Calculations on ScNb4Cu (No. 123) with DFT (PBEsol) yield a volume of the unit cell (Z = 1) of 103.3 Å³.

Calculations on U2Ru5In (No. 55) with r2SCAN meta-GGA yield a volume of the unit cell of 264.8 Å³, a number of formula units Z of 2 and a volume per atom of 16.55 Å³.

Calculations on AuCu3-type UAl3 with HSEsol (remark: not the ground state) yield a unit cell volume (4 atoms) of 78.03 Å³.

With r²SCAN+D3(BJ), we obtain for SbAlO3 (R3m) a unit cell volume (hexagonal axes) of 168.7 Å³, a number of formula units Z of 3 and a volume per atom of 11.24 Å³.